Calculated properties

1. In$_{2}$BP$_{2}$As (I$\bar{4}$m2, No. 119): PBEsol ρ 5.013 g/cm^3, mean nearest-neighbour (NN) spacing 2.332 Å, a 3.791 Å, c-axis length 17.39 Å, avg. NN distance at the B site (4 neighbors) 2.144 Å
2. FeLi$_{2}$Si$_{5}$O$_{12}$ (C2, No. 5): r2SCAN ρ 3.38 g/cm^3, energy relative to competing phases 85 meV atom⁻¹, atomization energy per atom 5.96 eV per atom
3. VScLiO$_{4}$ (Imma, No. 74): r²SCAN+U ρ 3.59 g/cm^3, energy relative to competing phases 68 meV atom⁻¹
4. NO$_{2}$I (P2$_{1}$/m, No. 11): r²SCAN+D4 ρ 3.40 g/cm^3, energy relative to competing phases 139 meV atom⁻¹